DFT results

Q: What does optB88-vdW give for orthorhombic PdNiSi2 in #31?
A: The volume of the conventional unit cell (8 atoms) is 112.2 Å³ and the volume per atom is 14.03 Å³.